Q: What does r²SCAN give for YAlTiO5 (Pbam)?
A: The molar heat capacity at constant volume at 50 K is 11.2 J/(mol K), the molar heat capacity at constant volume at 100 K is 44.0 J/(mol K), the molar heat capacity at constant volume at 200 K is 106.4 J/(mol K), the molar heat capacity at constant volume at 298 K is 142.4 J/(mol K), the molar heat capacity at constant volume at 600 K is 181.6 J/(mol K) and the molar heat capacity at constant volume at 1000 K is 192.8 J/(mol K).